Calculated properties

## Sc-for-Ni substitution at the NiGe/Ge interface, NiGe(010) ∥ Ge(001), 1.55×10¹⁴ per cm²
HSE06 hybrid DFT results
remark: another sort of site lies lower; a lone dopant may differ; an idealized interface; the same calculation in r2SCAN failed its lab check
bulk-to-interface segregation energy ΔE_seg (NiGe bulk reference): -1.45 eV

## Mg incorporated on Al or Ga sites at the AlAs/GaAs(001) heterojunction interface, 0.78×10¹⁴ per cm²
r2SCAN meta-GGA results
bulk-to-interface segregation energy ΔE_seg (GaAs bulk reference): 0.03 eV
bulk-to-interface segregation energy ΔE_seg (AlAs bulk reference): -0.11 eV